Computed values

At the r2SCAN+rVV10 level, UCl3·6H2O (space group P2/c, monoclinic) shows a cell volume V (44 atoms) of 501.2 Å³.
At the HSEsol level, CaPtGe (space group Imm2, orthorhombic) shows a cell volume (Z = 4) of 231.0 Å³.
According to r2SCAN, Cu2CoMnS4 (space group I-42m, tetragonal) has a unit cell volume (16 atoms) of 288.0 Å³ and a volume per atom of 18.00 Å³.
According to r2SCAN, Ag3SbO4 (space group P4122, tetragonal) has a unit-cell volume (32 atoms) of 446.4 Å³.
At the PBEsol level, CoCu2Sn (space group P-6m2, hexagonal) (remark: not the ground state) shows a unit cell volume of 61.80 Å³ and a number of formula units Z of 1.
At the PET-OMat-S (machine-learned potential) level, γ-dicobalt silicate shows a unit cell volume (56 atoms) of 550.5 Å³ and a volume per atom of 9.831 Å³.
At the LDA level, Li2HfCl6 (space group R-3) shows a unit cell volume (hexagonal axes, Z = 3) of 552.9 Å³ and a volume per atom of 20.48 Å³.
At the PBE level, bismuth oxysulphide (space group Pnnm, orthorhombic) shows a unit cell volume of 187.0 Å³ and a number of formula units Z of 2.
At the PBE level, InGa2P2Sb (space group Imm2) shows a unit cell volume (Z = 2) of 306.7 Å³ and a volume per atom of 25.56 Å³.
According to r2SCAN+rVV10, LiAg2O4 (space group P2/m, monoclinic) has a unit cell volume of 81.06 Å³ and a number of formula units Z of 1.
According to MACE-MPA-0 (machine-learned potential), lutetium orthoaluminate (space group R32, rhombohedral) has a unit cell volume (hexagonal axes) of 333.7 Å³, a number of atoms in the cell of 30 and a volume per atom of 11.12 Å³.
At the PET-OMat-S (machine-learned potential) level, La3YO6 (space group Cm, monoclinic) shows a cell volume V (20 atoms) of 318.3 Å³.
According to MACE-MPA-0 (machine-learned potential), Sc3AlO6 (space group Cm, monoclinic) has a unit cell volume (Z = 2) of 230.5 Å³.
According to PBE+D3, gallium bromide (space group P21/c, monoclinic) has a volume of the conventional unit cell (16 atoms) of 521.4 Å³.
According to PET-MAD-S 1.6 (machine-learned potential), RbCl2 (space group I4/mmm, tetragonal) has a unit cell volume of 423.3 Å³ and a number of formula units Z of 4.
According to PBE, Ca2ZrSnO6 (space group P4/mmm, tetragonal) has a unit cell volume (10 atoms) of 139.9 Å³.
At the r2SCAN+rVV10 level, K4Au2BiAs (space group Amm2, orthorhombic) shows a unit cell volume of 505.9 Å³ and a number of atoms in the cell of 16.
At the r2SCAN level, Sr3Ag4Si2 (space group C2/m, monoclinic) shows a volume of the unit cell (Z = 2) of 464.6 Å³.
According to r2SCAN, Mg4SnTeSe4 (space group Cm) has a unit cell volume of 584.5 Å³ and a number of formula units Z of 2.
At the PET-OMAD-S (machine-learned potential) level, SrMg2As2 (space group P-3m1, trigonal) shows a volume of the conventional unit cell of 122.8 Å³, a number of formula units Z of 1 and a volume per atom of 24.55 Å³.
According to MACE-MPA-0+D3(BJ) (machine-learned potential), TiGeO4 (space group P63mc, hexagonal) has a volume of the unit cell of 274.8 Å³, a number of atoms in the cell of 12 and a volume per atom of 22.90 Å³.
According to PET-MAD-S 1.6 (machine-learned potential), Li4Sr4BiSb3 (space group I4mm, tetragonal) has a unit cell volume of 673.9 Å³ and a number of atoms in the cell of 24.
At the PET-MAD-S 1.6+D3(BJ) (machine-learned potential) level, In2SeS (space group P3m1, trigonal) shows a unit cell volume of 445.2 Å³ and a number of formula units Z of 4.
At the PBEsol level, Cs3SO4Cl (space group P-43m) shows a unit cell volume (Z = 1) of 246.7 Å³.